First-principles data

Crystal & Space group & Theory & Result \\
\hline
Co$_3$CuO & No. 221 & SevenNet-0 (machine-learned potential) & volume of the unit cell 55.38 Å³; number of formula units Z 1 \\
Ce2Tc & Pnma & DFT (r2SCAN) & volume of the unit cell 301.1 Å³; number of formula units Z 4 \\
HIrSSe & R3m & vdW-DF2 & volume of the unit cell (hexagonal axes) 242.9 Å³; number of formula units Z 3; volume per atom 20.24 Å³ \\
Ag$_3$ZrNbS$_5$ & No. 8 & r2SCAN+rVV10 & volume of the unit cell 792.0 Å³; number of formula units Z 4; volume per atom 19.80 Å³ \\
MgY$_4$ScOs$_2$ & No. 166 & PET-OMat-S (machine-learned potential) & volume of the unit cell (hexagonal axes, Z = 3) 539.2 Å³ \\
Ni2RhAu2Zn3Al & I4mm & DFT (r2SCAN) & volume of the unit cell 243.2 Å³; number of atoms in the cell 18 \\
Rb$_2$TeAt$_6$ & No. 87 & hybrid DFT (HSE06) & volume of the unit cell (18 atoms) 873.8 Å³ \\
Rb$_3$SbS$_3$ & No. 198 & HSEsol & volume of the unit cell (28 atoms) 934.4 Å³ \\
Ir$_3$Be$_2$ & No. 139 & DFT (r2SCAN) & volume of the unit cell (Z = 2) 118.3 Å³; volume per atom 11.83 Å³ \\
ordered AlP$_{0.25}$As$_{0.75}$ & No. 38 & MACE-MPA-0 (machine-learned potential) & volume of the unit cell (16 atoms) 362.5 Å³; volume per atom 22.66 Å³ \\
In2CrFe3O9 & Ama2 & PBE+U & volume of the unit cell (Z = 4) 706.2 Å³ \\
Nb$_3$Te$_2$ & No. 139 & rev-vdW-DF2 & volume of the unit cell (10 atoms) 223.4 Å³ \\
W$_2$RuIr & No. 139 & DFT (LDA) & volume of the unit cell 115.3 Å³; number of atoms in the cell 8; volume per atom 14.41 Å³ \\
spinel ZnGa2O4 & Fd-3m & r2SCANh & volume of the unit cell (Z = 8) 572.3 Å³ \\
CdZn$_3$Se$_2$Te$_2$ & No. 8 & Stillinger-Weber (force field) & volume of the unit cell 428.3 Å³; number of formula units Z 2 \\
HfAu$_2$ & No. 139 & r2SCAN0 & volume of the unit cell (Z = 2) 109.1 Å³ \\